Simulation summary

Calculations on YSc3Al4Ge4 (Cm) with r2SCAN-L yield a cell volume (Z = 2) of 442.3 Å³.

Calculations on MnP-type WP (Pnma) with MACE-MPA-0 (machine-learned potential) yield a cell volume (Z = 4) of 116.9 Å³.